DFT results

[PET-OMat-S (machine-learned potential)] hexagonal K3As [#194]: unit cell volume (Z = 2) = 309.7 Å³, volume per atom = 38.71 Å³
[PET-OMAD-S (machine-learned potential)] cubic PdPt3Cu4 [#229]: conventional cell volume (16 atoms) = 209.8 Å³
[r2SCAN] rhombohedral CoCuSi4 [#166]: unit cell volume (hexagonal axes) = 239.9 Å³, number of atoms in the cell = 18, volume per atom = 13.33 Å³
[PBEsol] monoclinic Li5AsO5 [#12]: cell volume V (22 atoms) = 192.2 Å³
[r2SCAN+rVV10] hexagonal LaCuSi [#187]: volume of the unit cell = 63.57 Å³, number of formula units Z = 1
[SevenNet-0 (machine-learned potential)] tetragonal IrNiCuAlGa2 [#107] (remark: doubtful: it relaxed to a cell whose proportions differ from the given one's by over 8%): unit cell volume (24 atoms) = 323.7 Å³
[r2SCAN] hexagonal NbO2F [#187]: conventional cell volume (12 atoms) = 196.1 Å³
[r2SCAN] orthorhombic Cu2AuGe [#31]: unit-cell volume (Z = 2) = 113.8 Å³
[r2SCAN+U+rVV10] monoclinic Bi2VO4 [#15]: volume of the unit cell (Z = 16) = 1863 Å³
[r2SCAN+D4] tetragonal AlGaTe5 [#82]: unit cell volume = 446.7 Å³, number of formula units Z = 2
[PET-OMat-S (machine-learned potential)] trigonal TiNb3Mo2C3 [#156]: conventional cell volume = 121.5 Å³, number of formula units Z = 1
[r2SCAN+rVV10] rhombohedral ordered MgTe0.5S0.5 [#160]: cell volume (hexagonal axes, 12 atoms) = 330.8 Å³
[PBEsol] orthorhombic ZnCd2STe2 [#21]: unit-cell volume (Z = 2) = 307.6 Å³
[r2SCAN+rVV10] cubic TlTcO4 [#198]: unit cell volume (24 atoms) = 420.0 Å³
[r2SCAN0] hexagonal Hg3AsS4Br [#186]: volume of the unit cell (Z = 2) = 466.0 Å³
[PET-OMat-S (machine-learned potential)] CaLi4As2 [C2/m]: unit cell volume = 253.5 Å³, number of formula units Z = 2